Calculations on Sr2PtO4 in I41/acd with r2SCAN shifted to the HSE06 gap yield a calculated blueshift of the absorption onset from the bandgap of 0.88 eV, an E_onset (direct absorption, α = 10/μm) of 2.97 eV, an α_direct at λ = 589 nm of 0.0069 per μm and an ideal solar conversion efficiency of a 0.5 micron thick PV cell without phonon-assisted absorption of 5.5 %.

Calculations on Np2AgK3O9 in P-3m1, no. 164 with r2SCAN shifted to the HSE06 gap yield a calculated blueshift of the absorption onset from the bandgap of 0.56 eV, an E_onset (direct absorption, α = 10/μm) of 2.76 eV, an α_direct at λ = 589 nm of 0.81 per μm and an ideal solar conversion efficiency of a 0.5 micron thick PV cell without phonon-assisted absorption of 11.4 %.

With r2SCAN+rVV10 shifted to the HSE06 gap, we obtain for AgHBr3 in P-1, no. 2 a calculated blueshift of the absorption onset from the bandgap of 0.04 eV, an E_onset (direct absorption, α = 10/μm) of 2.77 eV, an α_direct at λ = 589 nm of 0.00 per μm and an ideal solar conversion efficiency of a 0.5 micron thick PV cell without phonon-assisted absorption of 14.8 %.

With r2SCAN shifted to the HSE06 gap, we obtain for OsSr2O6 in P2_1/c, no. 14 a calculated blueshift of the absorption onset from the bandgap of 0.29 eV, an E_onset (direct absorption, α = 10/μm) of 3.07 eV, an α_direct at λ = 589 nm of 0.00 per μm and an ideal solar conversion efficiency of a 0.5 micron thick PV cell without phonon-assisted absorption of 8.9 %.

With r2SCAN shifted to the HSE06 gap with spin–orbit coupling, we obtain for CsNaTlAs in Imm2 a calculated blueshift of the absorption onset from the bandgap of 0.14 eV, an E_onset (direct absorption, α = 10/μm) of 1.47 eV, an α_direct at λ = 589 nm of 28 per μm and an ideal solar conversion efficiency of a 0.5 micron thick PV cell without phonon-assisted absorption of 11.2 %.

Calculations on WSr2Na3O6 in C2/m, no. 12 with r2SCAN+U shifted to the HSE06 gap yield a calculated blueshift of the absorption onset from the bandgap of 0.24 eV, an E_onset (direct absorption, α = 10/μm) of 4.39 eV, an α_direct at λ = 589 nm of 1.0 per μm and an ideal solar conversion efficiency of a 0.5 micron thick PV cell without phonon-assisted absorption of 8.4 %.

Calculations on Na3CeCl7 in Cm with r2SCAN+rVV10 shifted to the HSE06 gap yield a calculated blueshift of the absorption onset from the bandgap of 0.10 eV, an E_onset (direct absorption, α = 10/μm) of 2.53 eV, an α_direct at λ = 589 nm of 0.00 per μm and an ideal solar conversion efficiency of a 0.5 micron thick PV cell without phonon-assisted absorption of 15.9 %.

Calculations on C6H14ClEuN10O7 in P-1, no. 2 with r2SCAN+rVV10 shifted to the HSE06 gap yield a calculated blueshift of the absorption onset from the bandgap of 0.00 eV, an E_onset (direct absorption, α = 10/μm) of 2.19 eV, an α_direct at λ = 589 nm of 0.00 per μm and an ideal solar conversion efficiency of a 0.5 micron thick PV cell without phonon-assisted absorption of 13.2 %.

Calculations on TbBe3P3 in R-3 with r2SCAN shifted to the HSE06 gap (remark: 4f levels left out) yield a calculated blueshift of the absorption onset from the bandgap of 0.88 eV, an E_onset (direct absorption, α = 10/μm) of 2.14 eV, an α_direct at λ = 589 nm of 8.3 per μm and an ideal solar conversion efficiency of a 0.5 micron thick PV cell without phonon-assisted absorption of 11.0 %.

With r2SCAN+U shifted to the HSE06 gap, we obtain for VCrO3 in P1, no. 1 a calculated blueshift of the absorption onset from the bandgap of 0.00 eV, an E_onset (direct absorption, α = 10/μm) of 3.24 eV, an α_direct at λ = 589 nm of 0.00 per μm and an ideal solar conversion efficiency of a 0.5 micron thick PV cell without phonon-assisted absorption of 9.3 %.

Calculations on Cu2CoFe3P6O24 in R3, no. 146 with r2SCAN+U shifted to the HSE06 gap yield a calculated blueshift of the absorption onset from the bandgap of 0.04 eV, an E_onset (direct absorption, α = 10/μm) of 1.17 eV, an α_direct at λ = 589 nm of 18 per μm and an ideal solar conversion efficiency of a 0.5 micron thick PV cell without phonon-assisted absorption of 31.3 %.

Calculations on Ga2Ca3As4 in C2/c, no. 15 with r2SCAN shifted to the HSE06 gap yield a calculated blueshift of the absorption onset from the bandgap of 0.73 eV, an E_onset (direct absorption, α = 10/μm) of 2.43 eV, an α_direct at λ = 589 nm of 1.9 per μm and an ideal solar conversion efficiency of a 0.5 micron thick PV cell without phonon-assisted absorption of 17.4 %.

With r2SCAN shifted to the HSE06 gap, we obtain for Ir2VScSb2 in Pmn2_1, no. 31 a calculated blueshift of the absorption onset from the bandgap of 0.83 eV, an E_onset (direct absorption, α = 10/μm) of 2.01 eV, an α_direct at λ = 589 nm of 20 per μm and an ideal solar conversion efficiency of a 0.5 micron thick PV cell without phonon-assisted absorption of 12.8 %.

Calculations on orthorhombic Fe2CuS3 with r2SCAN shifted to the HSE06 gap yield a calculated blueshift of the absorption onset from the bandgap of 0.29 eV, an E_onset (direct absorption, α = 10/μm) of 2.23 eV, an α_direct at λ = 589 nm of 2.2 per μm and an ideal solar conversion efficiency of a 0.5 micron thick PV cell without phonon-assisted absorption of 18.0 %.

With r2SCAN shifted to the HSE06 gap with spin–orbit coupling, we obtain for IrSeBr in P3m1, no. 156 a calculated blueshift of the absorption onset from the bandgap of 0.05 eV, an E_onset (direct absorption, α = 10/μm) of 2.24 eV, an α_direct at λ = 589 nm of 4.8 per μm and an ideal solar conversion efficiency of a 0.5 micron thick PV cell without phonon-assisted absorption of 23.1 %.

Calculations on MoMg2Li3O6 in C2/m, no. 12 with r2SCAN+U shifted to the HSE06 gap yield a calculated blueshift of the absorption onset from the bandgap of 0.06 eV, an E_onset (direct absorption, α = 10/μm) of 3.99 eV, an α_direct at λ = 589 nm of 5.7 per μm and an ideal solar conversion efficiency of a 0.5 micron thick PV cell without phonon-assisted absorption of 11.6 %.

Calculations on AsSeBr in P2_1/m, no. 11 with r2SCAN+rVV10 shifted to the HSE06 gap yield a calculated blueshift of the absorption onset from the bandgap of 0.14 eV, an E_onset (direct absorption, α = 10/μm) of 2.35 eV, an α_direct at λ = 589 nm of 6.0 per μm and an ideal solar conversion efficiency of a 0.5 micron thick PV cell without phonon-assisted absorption of 25.5 %.

With r2SCAN shifted to the HSE06 gap, we obtain for PdCaSrO3 in C2/m, no. 12 a calculated blueshift of the absorption onset from the bandgap of 1.20 eV, an E_onset (direct absorption, α = 10/μm) of 3.46 eV, an α_direct at λ = 589 nm of 0.00 per μm and an ideal solar conversion efficiency of a 0.5 micron thick PV cell without phonon-assisted absorption of 2.4 %.

With r2SCAN shifted to the HSE06 gap, we obtain for MnY2Na3S6 in C2/m, no. 12 a calculated blueshift of the absorption onset from the bandgap of 0.25 eV, an E_onset (direct absorption, α = 10/μm) of 2.36 eV, an α_direct at λ = 589 nm of 7.5 per μm and an ideal solar conversion efficiency of a 0.5 micron thick PV cell without phonon-assisted absorption of 15.4 %.

With r2SCAN+rVV10 shifted to the HSE06 gap, we obtain for K2CdSnBr6 in R3 a calculated blueshift of the absorption onset from the bandgap of 0.54 eV, an E_onset (direct absorption, α = 10/μm) of 3.09 eV, an α_direct at λ = 589 nm of 0.00 per μm and an ideal solar conversion efficiency of a 0.5 micron thick PV cell without phonon-assisted absorption of 3.1 %.

With r2SCAN+rVV10 shifted to the HSE06 gap, we obtain for CsCuTcBr6 in P312 a calculated blueshift of the absorption onset from the bandgap of 0.00 eV, an E_onset (direct absorption, α = 10/μm) of 1.44 eV, an α_direct at λ = 589 nm of 0.00 per μm and an ideal solar conversion efficiency of a 0.5 micron thick PV cell without phonon-assisted absorption of 21.9 %.

Calculations on Ag5BiS4 in Immm with r2SCAN shifted to the HSE06 gap yield a calculated blueshift of the absorption onset from the bandgap of 0.47 eV, an E_onset (direct absorption, α = 10/μm) of 1.96 eV, an α_direct at λ = 589 nm of 12 per μm and an ideal solar conversion efficiency of a 0.5 micron thick PV cell without phonon-assisted absorption of 19.0 %.

With r2SCAN shifted to the HSE06 gap, we obtain for PuRhInO6 in P-31c, no. 163 a calculated blueshift of the absorption onset from the bandgap of 0.05 eV, an E_onset (direct absorption, α = 10/μm) of 1.88 eV, an α_direct at λ = 589 nm of 12 per μm and an ideal solar conversion efficiency of a 0.5 micron thick PV cell without phonon-assisted absorption of 25.1 %.

Calculations on PtNa2S3 in C2/m, no. 12 with r2SCAN shifted to the HSE06 gap yield a calculated blueshift of the absorption onset from the bandgap of 0.28 eV, an E_onset (direct absorption, α = 10/μm) of 2.37 eV, an α_direct at λ = 589 nm of 0.00 per μm and an ideal solar conversion efficiency of a 0.5 micron thick PV cell without phonon-assisted absorption of 13.9 %.

With r2SCAN+rVV10 shifted to the HSE06 gap, we obtain for InYS2 in R3m, no. 160 a calculated blueshift of the absorption onset from the bandgap of 1.06 eV, an E_onset (direct absorption, α = 10/μm) of 2.59 eV, an α_direct at λ = 589 nm of 0.00 per μm and an ideal solar conversion efficiency of a 0.5 micron thick PV cell without phonon-assisted absorption of 6.0 %.

With r2SCAN+rVV10 shifted to the HSE06 gap, we obtain for Li3AgU2Te6 in C2/m a calculated blueshift of the absorption onset from the bandgap of 0.06 eV, an E_onset (direct absorption, α = 10/μm) of 1.38 eV, an α_direct at λ = 589 nm of 14 per μm and an ideal solar conversion efficiency of a 0.5 micron thick PV cell without phonon-assisted absorption of 31.6 %.

With r2SCAN shifted to the HSE06 gap, we obtain for RuLaSr2O6 in C2/m, no. 12 a calculated blueshift of the absorption onset from the bandgap of 0.47 eV, an E_onset (direct absorption, α = 10/μm) of 3.17 eV, an α_direct at λ = 589 nm of 0.00 per μm and an ideal solar conversion efficiency of a 0.5 micron thick PV cell without phonon-assisted absorption of 4.7 %.

With r2SCAN+U shifted to the HSE06 gap, we obtain for Ti3Mn5Ca3Sr5O24 in P1, no. 1 a calculated blueshift of the absorption onset from the bandgap of 0.28 eV, an E_onset (direct absorption, α = 10/μm) of 2.79 eV, an α_direct at λ = 589 nm of 0.012 per μm and an ideal solar conversion efficiency of a 0.5 micron thick PV cell without phonon-assisted absorption of 14.2 %.

With r2SCAN+U shifted to the HSE06 gap, we obtain for Ca3Co2O7 in Cc a calculated blueshift of the absorption onset from the bandgap of 0.05 eV, an E_onset (direct absorption, α = 10/μm) of 1.53 eV, an α_direct at λ = 589 nm of 38 per μm and an ideal solar conversion efficiency of a 0.5 micron thick PV cell without phonon-assisted absorption of 32.3 %.

With r2SCAN+U+rVV10 shifted to the HSE06 gap, we obtain for PbFeTe2O6 in C2/c, no. 15 a calculated blueshift of the absorption onset from the bandgap of 0.33 eV, an E_onset (direct absorption, α = 10/μm) of 4.06 eV, an α_direct at λ = 589 nm of 0.00 per μm and an ideal solar conversion efficiency of a 0.5 micron thick PV cell without phonon-assisted absorption of 7.3 %.

Calculations on LaRhH4 in Immm with r2SCAN shifted to the HSE06 gap yield a calculated blueshift of the absorption onset from the bandgap of 0.11 eV, an E_onset (direct absorption, α = 10/μm) of 1.48 eV, an α_direct at λ = 589 nm of 14 per μm and an ideal solar conversion efficiency of a 0.5 micron thick PV cell without phonon-assisted absorption of 29.2 %.

With r2SCAN shifted to the HSE06 gap, we obtain for low-temperature argyrodite Cu8GeS6 a calculated blueshift of the absorption onset from the bandgap of 0.23 eV, an E_onset (direct absorption, α = 10/μm) of 2.64 eV, an α_direct at λ = 589 nm of 1.2 per μm and an ideal solar conversion efficiency of a 0.5 micron thick PV cell without phonon-assisted absorption of 19.4 %.